First-principles data

We ran PBEsol on Y3AlSb4 in R3m and found that its unit-cell volume (hexagonal axes, 24 atoms) is 892.6 Å³. When Ti6AgSn2 in P-62m is calculated with HSEsol, the unit cell volume is 159.1 Å³ and the number of atoms in the cell is 9. We ran BEEF-vdW on Nb8Ru3Zn in P4/mmm and found that its conventional cell volume (12 atoms) is 202.2 Å³. When CsLiZrF6 in P312 is calculated with HSE06, the unit-cell volume (Z = 1) is 171.1 Å³ and the volume per atom is 19.01 Å³. We ran HSE06 on Zr2SnC MAX phase and found that its unit cell volume (Z = 2) is 142.8 Å³. We ran PBE on C in R-3 and found that its cell volume V (hexagonal axes, 24 atoms) is 135.5 Å³. When MgZnO2 in P3m1 is calculated with PBE+D3(BJ), the conventional cell volume is 47.95 Å³ and the number of formula units Z is 1. We ran r2SCAN on SrRu2Rh2B4 in P-4 and found that its unit-cell volume (Z = 2) is 228.2 Å³. We ran PBEsol on Ti2VAl2 in Amm2 and found that its cell volume (Z = 2) is 151.0 Å³. When Zn2HfTiO6 in C2/m is calculated with MACE-MPA-0 (machine-learned potential), the unit cell volume is 253.9 Å³ and the number of formula units Z is 2. When YAg5 in F-43m is calculated with PBEsol, the conventional cell volume is 451.2 Å³ and the number of atoms in the cell is 24. We ran OFR2 on Y2AuO2 in I4/mmm and found that its volume of the unit cell (10 atoms) is 173.5 Å³. We ran r²SCAN+U+rVV10 on NaSrFe2Cl8 in C2/m and found that its unit cell volume (24 atoms) is 655.7 Å³ and its volume per atom is 27.32 Å³. When NiSb2O6 in P42/mnm is calculated with r2SCAN, the volume of the conventional unit cell is 200.5 Å³ and the number of atoms in the cell is 18. We ran PBEsol on LaMnPb in P4/nmm (remark: not the ground state) and found that its cell volume V (6 atoms) is 155.4 Å³ and its volume per atom is 25.90 Å³. When Mg2MnWO6 in P21/c is calculated with PBEsol, the unit cell volume is 208.6 Å³ and the number of atoms in the cell is 20.